Simulation summary

crystal  space group  case  functional  remark  result
baddeleyite-type hafnium(IV) oxide  -  Cu in an interstitial position neighboring Si on the Hf site  DFT-HSE06  some electrons of Si_Hf(-2) may be the host's own  complex binding energy (n-type limit, EF = Ec, positive if bound) 0.53 eV
elemental silicon (Si)  -  Li in an interstitial position neighboring substitutional In  DFT-HSE06  -  complex binding energy (In_Si¹⁻ + Li_i¹⁺ -> (In_Si-Li_i)⁰, positive if bound) 0.56 eV
HfZrO4  Pc  Al on Zr's site next to Si on Hf's site, an ordered alloy  DFT-HSE06  some electrons of Al_Zr–Si_Hf(-2) may be the host's own  complex binding energy (Al_Zr¹⁻ + Si_Hf¹⁻ -> (Al_Zr-Si_Hf)²⁻, positive if bound) 0.24 eV
4H-carborundum  -  F in an interstitial position neighboring F on the C site  DFT-HSE06  -  complex binding energy (p-type limit, EF = Ev, positive if bound) 3.09 eV; complex binding energy (EF = Ev + Eg/2, positive if bound) 4.05 eV; complex binding energy (n-type limit, EF = Ec, positive if bound) 1.80 eV; complex binding energy (neutral defects, positive if bound) 5.06 eV
alpha-quartz SiO2  P3221  C on Si's site next to S on O's site  PBE0  C_Si–S_O can rearrange into a lower defect; the host may rearrange around C_Si–S_O(+2)  complex binding energy (C_Si¹⁺ + S_O¹⁺ -> (C_Si-S_O)²⁺, positive if bound) 1.84 eV
alpha-Al2O3  R-3c  Zn on Al's site next to a vacancy of Al  DFT-HSE06  Zn_Al–v_Al(+2) can rearrange into a lower defect; Zn_Al–v_Al can rearrange into a lower defect; v_Al(+2) can rearrange into a lower defect; the host may rearrange around v_Al(+2); v_Al can rearrange into a lower defect  complex binding energy (Zn_Al⁰ + V_Al²⁺ -> (Zn_Al-V_Al)²⁺, positive if bound) 0.09 eV